Calculated properties

Crystal; Symmetry; Theory; Energy above hull [meV/atom]; Cohesive energy [eV/atom]; States at Fermi level [per eV per atom]; Unenhanced Sommerfeld coefficient [mJ/(mol K²)]; Density [g/cm³]; Formation energy with spin-orbit coupling [eV/atom]
TaNi₅; Cmmm; r2SCAN; 28; 5.40; 0.72; 10.20; 11.43; -0.203